Q: What does HSE06 give for monoclinic TlCoNbS3 in P2_1/m, no. 11?
A: The theoretical energy band gap is 0.88 eV.